Compound  Symmetry  Method  Result
ScFeNiSi2  I-4m2  r2SCAN + spin-orbit coupling  magnetic anisotropy constant -0.25 MJ/m³; magnetic anisotropy energy -0.11 meV per magnetic atom
Y2MnInC  P4/mmm  r2SCAN + spin-orbit coupling  magnetic anisotropy constant -0.11 MJ/m³; magnetic anisotropy energy -0.067 meV per magnetic atom
Nb6WFe  I4/mmm  r2SCAN + spin-orbit coupling  magnetic anisotropy constant -1.97 MJ/m³; magnetic anisotropy energy -1.7 meV per magnetic atom
Co5Rh2  C2/c  r2SCAN + spin-orbit coupling  magnetic anisotropy constant 0.16 MJ/m³; magnetic anisotropy energy 0.017 meV per magnetic atom; magnetic anisotropy field 0.26 T; magnetic hardness parameter 0.29; bound on the energy product 271 kJ/m³; spin magnetisation 1.58 T